| formula | space group | method | remark | result |
|---|---|---|---|---|
| alpha-silver antimony sulfide | C2/c | r2SCAN+rVV10 | - | magnetic moment 0.00 μB/formula unit |
| YNiIn | P-62m | r²SCAN | - | magnetic moment 0.00 μB per formula unit |
| CaCo2Ga2 | P4/nmm | r²SCAN | - | magnetic moment 0.00 μB per formula unit |
| Y2MnS4 | Cmc21 | HSE06 | - | magnetic moment 0.00 μB/formula unit |
| Ba2Ni3 | P-3m1 | r²SCAN | the magnetic order is undecided | net magnetic moment 0.43 μB per formula unit |
| Ti4Ni7In4 | P-43m | r²SCAN | - | total magnetic moment per formula unit 0.00 μB |
| Fe3Co5C | R3m | r²SCAN | - | magnetic moment per formula unit 16.09 μB |
| MgZr2In7 | P4/m | r²SCAN | - | net magnetisation 0.00 μB per formula unit |